Computed values

compound & case & functional & remark & result \\
\hline
amorphous MgAl2O4 & Hf on Al's site & HSE06 hybrid DFT & this method missed its lab check; a learned potential made the glass & trap level σ over sites (vertical transition 0 → +1, energies from E$_{v}$) 0.49 eV; trap level σ over sites (vertical transition -1 → 0, energies from E$_{v}$) 0.31 eV \\
amorphous LaAlO3 & Al vacancy & HSE06 hybrid DFT & this method missed its lab check; a learned potential made the glass; only 3 of 6 sites gave a value & trap level σ over sites (vertical transition -3 → -2, energies from E$_{v}$) 0.09 eV \\
non-crystalline HfO$_{2}$ & point defect $\mathrm{Zn_{Hf}}$ & HSE06 hybrid DFT & this method missed its lab check; a learned potential made the glass & trap level σ over sites (vertical transition -1 → -2, energies from E$_{v}$) 0.28 eV \\
amorphous SrTiO3 & Ga on Ti's site & HSE06 hybrid DFT & this method missed its lab check; a learned potential made the glass & trap level σ over sites (vertical transition 0 → -1, energies from E$_{v}$) 0.22 eV \\
amorphous InGaZnO4 & Ni on In's site & HSE06 hybrid DFT & this method missed its lab check; a learned potential made the glass; often inside a band & trap level σ over sites (vertical transition 0 → -1, energies from E$_{v}$) 0.27 eV \\
non-crystalline Ta$_{2}$O$_{5}$ & point defect $\mathrm{v_{O}}$ & HSE06 hybrid DFT & this method missed its lab check; a learned potential made the glass; only 2 of 12 sites gave a value & trap level σ over sites (vertical transition +2 → +1, energies from E$_{v}$) 0.03 eV; trap level σ over sites (vertical transition -1 → -2, energies from E$_{v}$) 0.16 eV \\
non-crystalline La$_{2}$O$_{3}$ & point defect $\mathrm{N_{O}}$ & HSE06 hybrid DFT & this method missed its lab check; a learned potential made the glass & trap level σ over sites (vertical transition 0 → +1, energies from E$_{v}$) 0.22 eV; trap level σ over sites (vertical transition 0 → -1, energies from E$_{v}$) 0.31 eV; trap level σ over sites (vertical transition -1 → 0, energies from E$_{v}$) 0.25 eV \\
amorphous AlN & P on Al's site & HSE06 hybrid DFT & this method missed its lab check in oxides; a learned potential made the glass & trap level σ over sites (vertical transition +1 → +2, energies from E$_{v}$) 0.20 eV; trap level σ over sites (vertical transition +1 → 0, energies from E$_{v}$) 0.30 eV; trap level σ over sites (vertical transition 0 → +1, energies from E$_{v}$) 0.31 eV \\
non-crystalline ZrSiO$_{4}$ & point defect $\mathrm{N_{O}}$ & HSE06 hybrid DFT & this method missed its lab check; a learned potential made the glass & trap level σ over sites (vertical transition 0 → +1, energies from E$_{v}$) 0.41 eV; trap level σ over sites (vertical transition 0 → -1, energies from E$_{v}$) 0.51 eV; trap level σ over sites (vertical transition -1 → 0, energies from E$_{v}$) 0.55 eV \\
non-crystalline La$_{2}$Si$_{2}$O$_{7}$ & point defect $\mathrm{v_{La}}$ & HSE06 hybrid DFT & this method missed its lab check; a learned potential made the glass & trap level σ over sites (vertical transition -2 → -3, energies from E$_{v}$) 0.51 eV \\
non-crystalline GeO$_{2}$ & point defect $\mathrm{Zr_{Ge}}$ & HSE06 hybrid DFT & this method missed its lab check; a learned potential made the glass & trap level σ over sites (vertical transition +1 → 0, energies from E$_{v}$) 0.47 eV \\
non-crystalline Al$_{2}$HfO$_{5}$ & point defect $\mathrm{C_{O}}$ & HSE06 hybrid DFT & this method missed its lab check; a learned potential made the glass & trap level σ over sites (vertical transition -2 → -1, energies from E$_{v}$) 0.83 eV \\
non-crystalline Al$_{2}$O$_{3}$ & point defect $\mathrm{Ag_{i}}$ & HSE06 hybrid DFT & this method missed its lab check; a learned potential made the glass; often inside a band & trap level σ over sites (vertical transition 0 → -1, energies from E$_{v}$) 0.29 eV \\
non-crystalline Al$_{2}$SiO$_{5}$ & holes trapped by the film itself & HSE06 hybrid DFT & this method missed its lab check; a learned potential made the glass; HSE06 spreads holes too much in silica & trap level σ over sites (vertical transition +1 → 0, energies from E$_{v}$) 0.58 eV \\
non-crystalline Hf$_{2}$Si$_{2}$N$_{2}$O$_{5}$ & point defect $\mathrm{Zn_{Si}}$ & HSE06 hybrid DFT & this method missed its lab check in oxides; a learned potential made the glass & trap level σ over sites (vertical transition -1 → -2, energies from E$_{v}$) 0.50 eV \\
amorphous Nb2O5 & H on O's site & HSE06 hybrid DFT & this method missed its lab check; a learned potential made the glass; only 3 of 6 sites gave a value & trap level σ over sites (vertical transition -1 → 0, energies from E$_{v}$) 0.28 eV \\